{"compound": "CH₅FO₄PSc", "space_group": "P2₁2₁2₁", "method": "r2SCAN+rVV10 and r2SCAN", "square of the largest thickness-shear coupling factor k [%]": 1.2, "highest e31,f under substrate clamping [C/m²]": 0.14, "largest energy harvesting figure of merit e31,f²/ε [GPa]": 0.38}
{"compound": "P-6m2 GaSe(0001) on R-3m TlSbTe2(0001)", "method": "r2SCAN+rVV10", "work per unit area to separate the interface into two free surfaces [J/m²]": 0.18, "shortest film–substrate distance [Å]": 3.41, "interface dipole [eV]": 0.05}
{"compound": "Te2SO7", "space_group": "Pmn21", "system": "holes", "method": "r2SCAN + spin-orbit coupling", "Seebeck coefficient at 600 K and a carrier concentration of 1e+18 cm⁻³ [uV/K]": 733, "Seebeck coefficient at 600 K and a carrier concentration of 1e+19 cm⁻³ [uV/K]": 534, "Seebeck coefficient at 600 K and a carrier concentration of 1e+20 cm⁻³ [uV/K]": 338, "Seebeck coefficient at 600 K and a carrier concentration of 1e+21 cm⁻³ [uV/K]": 150}
{"compound": "lithium manganese arsenate", "space_group": "Pnma", "method": "r2SCAN+U", "E_hull [meV per atom]": 0.0, "calculated density [g/cm^3]": 4.10}
{"compound": "Li₄InO₂", "space_group": "Immm", "method": "DFT-r2SCAN", "calculated density [g/cm^3]": 3.59, "formation energy ΔEcp relative to the most competing phases [meV per atom]": 95, "cohesion energy [eV/atom]": 3.66, "Fermi-level density of states [per eV per atom]": 0.08}
{"compound": "beta-Nb2C", "space_group": "P-31m", "method": "DFT-r2SCAN", "reflectivity for light of wavelength 450 nm [%]": 49, "reflectivity for light of wavelength 550 nm [%]": 53, "reflectivity for light of wavelength 633 nm [%]": 54, "reflectivity for light of wavelength 650 nm [%]": 53}
{"compound": "Pr2NiO4", "space_group": "P42/ncm", "method": "r2SCAN+U", "vibrational Helmholtz energy A_vib at 50 K [meV per atom]": 53, "vibrational Helmholtz energy A_vib at 100 K [meV per atom]": 51, "vibrational Helmholtz energy A_vib at 200 K [meV per atom]": 40, "vibrational Helmholtz energy A_vib at 298 K [meV per atom]": 19, "vibrational Helmholtz energy A_vib at 600 K [meV per atom]": -82, "vibrational Helmholtz energy A_vib at 1000 K [meV per atom]": -273}
{"compound": "Cu2WSe4", "space_group": "I-42m", "system": "at 600 K", "method": "r2SCAN+rVV10", "κ_lat [W/m-K]": 2.1, "κL (isotopically pure) [W/m-K]": 2.1, "lattice thermal conductivity at a grain size of 100 nm [W/m-K]": 1.6, "lattice component of thermal diffusivity [mm²/s]": 1.2, "constant-volume heat capacity [MJ/(m³ K)]": 1.74, "heat-capacity-weighted anharmonic linewidth (% of frequency)": 3.1}
{"compound": "non-crystalline Hf₀.₇₅Ti₀.₂₅O₂", "method": "r2SCAN+rVV10", "remark": "a learned potential made the glass", "mean Born effective charge (BEC) on hafnium atoms [e]": 5.12, "mean Born effective charge (BEC) on oxygen atoms [e]": -2.53, "mean Born effective charge (BEC) on titanium atoms [e]": 4.85}
{"compound": "YNi₂Ge", "space_group": "Pnma", "method": "DFT-r2SCAN", "germanium electric field gradient (Vzz) [×10²¹ V/m²]": 4.33, "η of the EFG at Ge": 0.81, "Ge quadrupolar coupling magnitude [MHz]": 20.5, "maximum germanium nuclear quadrupole resonance (NQR) frequency [MHz]": 3.23}
{"compound": "Pt2ZnAl", "space_group": "I4/mmm", "method": "DFT-r2SCAN", "stiffness coefficient c11 [GPa]": 286, "stiffness coefficient c12 [GPa]": 176, "stiffness coefficient c13 [GPa]": 163, "stiffness coefficient c33 [GPa]": 273, "stiffness coefficient c44 [GPa]": 84.1, "stiffness coefficient c66 [GPa]": 136}
{"compound": "C₉H₂₇Ge₄", "space_group": "R3̄", "method": "r2SCAN+rVV10", "E_hull [meV per atom]": 75, "cohesion energy [eV/atom]": 3.86, "calculated density [g/cm^3]": 1.80}
{"compound": "Rb₂Zn₃RuF₁₂", "space_group": "R3̄m", "method": "r2SCAN + spin-orbit coupling", "anisotropy constant K [MJ/m³]": -3.63, "magnetocrystalline anisotropy (MCA) [meV per magnetic atom]": -6.4, "spin contribution to the magnetization [T]": 0.08}
{"compound": "zinc diphosphide", "space_group": "Pna2₁", "system": "free carriers (electrons)", "method": "r2SCAN + spin-orbit coupling", "Seebeck coefficient at 300 K and a carrier concentration of 1e+18 cm⁻³ [uV/K]": -524, "Seebeck coefficient at 300 K and a carrier concentration of 1e+19 cm⁻³ [uV/K]": -328, "Seebeck coefficient at 300 K and a carrier concentration of 1e+20 cm⁻³ [uV/K]": -148, "Seebeck coefficient at 300 K and a carrier concentration of 1e+21 cm⁻³ [uV/K]": -45}
{"compound": "SiOF₂", "space_group": "Pnna", "system": "p-type conduction", "method": "HSE06 + spin-orbit coupling", "remark": "The holes are so heavy that they may hop rather than move in bands, which the calculation assumes", "Seebeck coefficient at 600 K and a carrier concentration of 1e+18 cm⁻³ [uV/K]": 852, "Seebeck coefficient at 600 K and a carrier concentration of 1e+19 cm⁻³ [uV/K]": 654, "Seebeck coefficient at 600 K and a carrier concentration of 1e+20 cm⁻³ [uV/K]": 455, "Seebeck coefficient at 600 K and a carrier concentration of 1e+21 cm⁻³ [uV/K]": 258}
{"compound": "Ag₃SbTe₃", "space_group": "R3c", "method": "r2SCAN+rVV10", "first-order pressure coefficient of the electronic gap [meV/GPa]": -60.7, "calculated ∂Eg/∂(ln V) [eV]": 2.33, "calculated derivative of the smallest direct gap with respect to ln V [eV]": -0.15, "bulk modulus (K) [GPa]": 38.3}